DFT results

## CuAl5 (space group P4/mmm), (101) surface, 13.6 Å film
EAM (force field) results
E_surf: 1.18 J/m²

## La₃BeCrS₇ (space group #173), (101̄2) surface plane
r2SCAN results
remark: may be polar
E_surf: 0.73 J/m²

## In₃Ga₂PSb₄ (space group #160), (112̄0) surface plane, 8.8 Å film
MACE-MPA-0 (machine-learned potential) results
E_surf: 0.32 J/m²

## Zr₂N (space group #136), (211) surface plane
r2SCAN results
E_surf: 2.19 J/m²

## Sc2ZrWRu4 (space group R-3m), (01-15) surface
r2SCAN results
E_surf: 2.47 J/m²

## Zr₆B₂CS₃ (space group #12), (100) surface plane, 15.0 Å film
r2SCAN+SOC results
remark: doubtful: it includes the strain energy of another functional's geometry
E_surf: 1.28 J/m²

## LaBi₂Te₄I (space group #156), (0001) surface plane, another cut
r2SCAN+rVV10 results
E_surf: 0.13 J/m²

## FeSn(PO₄)₂ (space group #11), (010) surface plane, 2 O termination above FeSnP₂O₄
r2SCAN+U results
E_surf: 0.59 J/m²

## BaPd3Sn2 (space group P6mm), (20-21) surface
r2SCAN results
E_surf: 0.73 J/m²

## CuV₂O₆ (space group #2), (100) surface plane
r2SCAN results
E_surf: 0.54 J/m²

## Sr2IrNbO6 (space group C2/m), (11-1) surface
r2SCAN results
E_surf: 1.41 J/m²

## Sr₂Au₂PAs (space group #187), (112̄0) surface plane, 4.4 Å film
sX-LDA results
remark: doubtful: it includes the strain energy of another functional's geometry
E_surf: 0.87 J/m²

## MgSnO₃ (space group #161), (011̄2) surface plane
r2SCAN results
remark: may be polar
E_surf: 1.87 J/m²

## Zn₂SnGeAs₄ (space group #82), (100) surface plane, 14.4 Å film
SevenNet-0 (machine-learned potential) results
E_surf: 0.54 J/m²

## MgAgSn (space group #139), (110) surface plane, 4.5 Å film
LDA results
remark: doubtful: it includes the strain energy of another functional's geometry
E_surf: 0.87 J/m²

## Ni₂Ru (space group #71), (110) surface plane
r2SCAN results
E_surf: 2.20 J/m²

## SrMg₂N₂ (space group #62), (103) surface plane
r2SCAN results
remark: may be polar
E_surf: 1.10 J/m²

## SnSe (space group #87), (100) surface plane, 11.4 Å film
PBEsol results
E_surf: 0.09 J/m²

## Fe₅Ge₂ (space group #166), (011̄8) surface plane
r2SCAN+rVV10 results
E_surf: 1.95 J/m²

## CePt₂Au₃ (space group #44), (100) surface plane
r2SCAN results
E_surf: 1.34 J/m²

## AlBrF₄ (space group #14), (110) surface plane
r2SCAN results
E_surf: 0.43 J/m²

## Ir3Zn2 (space group R-3m), (10-11) surface, 9.4 Å film
LDA results
remark: doubtful: it includes the strain energy of another functional's geometry
E_surf: 2.63 J/m²

## defect chalcopyrite CdAl₂Te₄, (101) surface plane
r2SCAN+rVV10 results
remark: may be polar
E_surf: 0.50 J/m²

## TiCo₇ (space group #225), (100) surface plane
r2SCAN results
E_surf: 2.44 J/m²